Simulation summary

[DFT-r2SCAN] calcium iridium palladium nitride Ca2IrPdN (P4/mmm): reflectivity at 450 nm = 56 %, reflectivity at 550 nm = 57 %, reflectivity at 633 nm = 58 %, reflectivity at 650 nm = 59 %
[DFT-HSE06] Cu2MoSe4 (P-42m), interstitial H (remark: further charges may be stable): (0/+1) level relative to the valence band maximum = 0.61 eV, donor ionization energy (0/+1) = 0.74 eV
[DFT-r2SCAN] K3PO3S (P2_1/m): r²SCAN bandgap excluding SOC = 4.57 eV
[DFT-r2SCAN] Ag2AsOF5 (Imm2) (remark: signs depend on the cell's orientation): second-harmonic generation coefficient d33 = 1.95 pm/V, second-harmonic generation coefficient d31 = 0.34 pm/V, second-harmonic generation coefficient d32 = -0.31 pm/V
[DFT-r2SCAN] scandium protactinium vanadium oxide ScPaVO6 (C2): size of the spin moment per vanadium atom with spin-orbit interaction included = 0.75 μB, total spin moment M_spin with spin–orbit coupling (SOC) = 1.00 μB per formula unit
[DFT-r2SCAN] intermetallic Ir2AuBe3 (P4/mmm): density of states at the Fermi level with spin-orbit coupling = 0.19 per eV per atom
[DFT-HSE06] calcium magnesium germanide CaMg2Ge2 (I4/mmm), lattice fixed to that of BaMg2Ge2: calculated band gap = 0.00 eV
[r²SCAN+rVV10] Fm-3m ThN(100)/R-3 Pd20Te7(11-20): work of separation (WoS) = 2.72 J/m2, d_min (film–substrate) = 2.18 Å, ΔΦ (ThN relative to Pd20Te7) = -2.26 eV
[DFT-r2SCAN] intermetallic Ba2Mg16Al (R3m): mean Bader effective charge QB of Ba = 1.05 e, mean Bader effective charge QB of Al = -2.18 e
[DFT-r2SCAN] zirconium rhodium gallium boride Zr2Rh5GaB2 (P4/mbm): reflectivity at 450 nm = 45 %, reflectivity at 550 nm = 51 %, reflectivity at 633 nm = 53 %, reflectivity at 650 nm = 54 %
[DFT-r2SCAN] intermetallic V5W7 (C2/m): elastic stiffness constant C44 = 77.5 GPa, elastic stiffness constant C55 = 126 GPa, elastic stiffness constant C66 = 73.2 GPa, elastic stiffness constant C15 = -0.1 GPa, elastic stiffness constant C25 = 1.1 GPa, elastic stiffness constant C35 = 1.8 GPa
[DFT-r2SCAN] CrNi4Ru (C2/m): volume = 11.3 Å^3/atom
[DFT-r2SCAN] Nb10Ge6N (P-31m): reflectivity at 450 nm = 48 %, reflectivity at 550 nm = 54 %, reflectivity at 633 nm = 59 %, reflectivity at 650 nm = 59 %
[DFT-r2SCAN] silver bismuth cadmium fluoride AgBiCdF6 (P-6): Ag 4d orbital occupancy per atom = 9.9, normalized first moment of the occupied Ag 4d projected density of states about the VBM = -0.46 eV, Bi 6s orbital occupancy per atom = 1.9, normalized first moment of the occupied Bi 6s projected density of states about the VBM = -7.92 eV, Bi 6p orbital occupancy per atom = 1.0, normalized first moment of the occupied Bi 6p projected density of states about the VBM = -4.76 eV
[r²SCAN+rVV10] C30H22N8O2 (P-1): electron DOS effective mass = 6.2 m0, effective density of states at the conduction band edge at 300 K = 3.8e+20 per cm³, energy separation to the next conduction band = 0.98 eV, hole mass = 4.3 m0, hole DOS mass mdh = 4.0 m0, NV (300 K) = 2e+20 per cm³
[DFT-r2SCAN] HfZr2TiPt4 (P1): bulk modulus B = 181 GPa
[DFT-r2SCAN] lead tungsten oxide Pb2WO5 (C2/m): G = 16 GPa, Young modulus = 42 GPa
[DFT-r2SCAN] VCrAlC (P-3m1): net magnetic moment μ = 0.00 μ_B/atom
[DFT-r2SCAN] Na3GaF6 (P21/c): maximum phonon frequency = 565 1/cm, frequency of the uppermost LO branch as q → 0 = 565 1/cm, phonon band center = 258 1/cm, Debye temperature from the mean lattice vibrational frequency = 495 K, largest phonon band gap = 33 1/cm, zero-point energy (ZPE) = 48.0 meV atom⁻¹
[DFT-r2SCAN] intermetallic Co2Ir (P6/mmm): imaginary part of the interband dielectric function at 3 eV = 20, imaginary part of the interband dielectric function at 5 eV = 6.2
[DFT-r2SCAN] sodium silver fluoride Na3Ag4F8 (C2/m): Ag 4d orbital occupancy per atom = 9.8, normalized first moment of the occupied Ag 4d projected density of states about EF = -1.84 eV, F 2p orbital occupancy per atom = 5.7, normalized first moment of the occupied F 2p projected density of states about EF = -3.95 eV
[r²SCAN+rVV10 with HSE06 band edges] barium yttrium aluminum selenide Ba2YAlSe5 (P-1), antisite Ba on the Y sublattice (Ba_{Y}), Δμ at the growth limit of lowest defect ΔHf: E_f(q = +1, EF = E_VBM) = 0.91 eV, E_f(q = 0, EF = E_VBM) = 1.29 eV, E_f(q = -1, EF = E_VBM) = 1.96 eV
[r²SCAN+rVV10] cesium chloride CsCl4 (P2_1/c): E_hull = 1 meV atom⁻¹, atomisation energy per atom = 2.31 eV atom⁻¹, density ρ = 2.95 g/cm^3
[HSE06+D3] zirconium selenide ZrSe3 (P2_1/m), +1.6% [001] uniaxial strain: calculated min. direct gap = 1.346 eV, E(ε) − E(0) = 0.378 meV atom⁻¹, uniaxial tensile stress (negative in compression) = 0.329 GPa
[r²SCAN+rVV10] C20H20N4 (P-1): hole effective mass along a direction 16° from [1−10] = 13 m0, hole effective mass at 18° from the c axis = 17 m0
[r²SCAN+rVV10] intermetallic Ta5Cr (P4/mmm): volume = 16.8 Å^3/atom
[DFT-r2SCAN] intermetallic YAu2In4 (P2_1/m): density of states at the Fermi level with spin-orbit coupling = 0.28 per eV per atom
[DFT-r2SCAN] hocartite (Ag2FeSnS4), (110) face, outermost layer Ag2S2, subsurface FeSnS2, from the bulk band edges: valence band maximum below the vacuum level = 5.76 eV
[r²SCAN+rVV10] Rb2NdYS4 (P2/m) (remark: 4f levels left out): E_hull = 5 meV atom⁻¹, density ρ = 3.94 g/cm^3
[DFT-r2SCAN] ordered HfSn0.5Si0.5O4 (Cmm2) (remark: doubtful: two programs disagree under PBEsol): orientation-averaged phonon thermal conductivity at 300 K = 10.36 W m-1 K-1, direction-averaged lattice contribution to the thermal conductivity at 300 K with every element isotopically pure = 10.43 W m-1 K-1
[DFT-HSE06] In(SeO3)(OH) (P-1): E_form = -1.16 eV atom⁻¹
[DFT-r2SCAN] MnScInS3 (Cmcm): maximum sphere-projected spin moment = 3.96 μB